Computed values

Formula	Symmetry	Functional	Volume [Å³/atom]
Al$_{3}$NiHf$_{2}$	#166	LDA	15.5